r2SCAN with HSE06 band edges gives interstitial Cu in WO3 in P21/c (remark: further charges may be stable) a zero phonon line (hole capture at charge +1) of 1.96 eV, a relaxation energy (hole capture at charge +1) of 0.83 eV, an emission peak if radiative (hole capture at charge +1) of 1.14 eV and an emission width at 300 K (hole capture at charge +1) of 0.54 eV.

DFT-r2SCAN gives intermetallic Y4Rh4Ga in #12 a mean Bader charge (Y) of 1.62 e, a mean Bader charge (Rh) of -1.61 e and a mean Bader charge (Ga) of -0.02 e.

DFT-HSE06 gives the (1 0 0) face of Ba5ZrN4F2 in #38 (top layer Ba2N, then ZrN2, from the bulk band edges) (remark: The ionisation energy lies outside the usual range, so it may be wrong) a surface electron affinity of 0.2 eV.

r2SCAN+U predicts that NaMgCrF6 (sodium magnesium chromium fluoride) in #163 has a field gradient Vzz (F) of 7.21 ×10²¹ V/m² and a field gradient's asymmetry (F) of 0.65.